{"formula": "orthorhombic Nd₃Ni₄As₄", "sg": "Immm", "xc": "r2SCAN", "conventional cell volume (22 atoms) [Å³]": 399.3}
{"formula": "hexagonal SrAg₄Hg", "sg": "P-6m2", "xc": "PBEsol", "conventional cell volume (Z = 1) [Å³]": 129.3, "volume per atom [Å³]": 21.55}
{"formula": "B20 AuBe", "xc": "r2SCAN", "conventional cell volume (Z = 4) [Å³]": 103.0}
{"formula": "monoclinic MoTeSe", "sg": "Cm", "xc": "rVV10", "conventional cell volume [Å³]": 434.0, "number of formula units Z": 6}